Simulation summary

Within MACE-MPA-0 (machine-learned potential), Ag2Ni3Sn2 (space group Cm) is found to have a cell volume (14 atoms) of 240.9 Å³ and a volume per atom of 17.20 Å³.